Computed values

When (NH4)2PO2NH2S [P-1] is calculated with HSE, the calculated E_gap is 5.35 eV.
When non-crystalline Hf20.4Y10.7Ta3.5O65.5 is calculated with r2SCAN+rVV10 (remark: a learned potential made the glass), the average BEC of Hf is 4.87 e, the average BEC of O is -2.46 e, the average BEC of Ta is 5.62 e and the average BEC of Y is 3.92 e.
When RbUSeS [R3m] is calculated with r2SCAN+rVV10, the 6d-projected local density of states at the Fermi level per eV per uranium atom is 0.091, the 5f-projected local density of states at the Fermi level per eV per uranium atom is 0.25, the 4p-projected local density of states at the Fermi level per eV per selenium atom is 0.025 and the 3p-projected local density of states at the Fermi level per eV per sulfur atom is 0.023.
When KBeVTe3 [P21/m] is calculated with r2SCAN+rVV10, the E_hull is 21 meV per atom, the atomization energy per atom is 3.58 eV per atom, the ρ is 4.71 g/cm^3 and the formation energy with SOC is -0.692 eV per atom.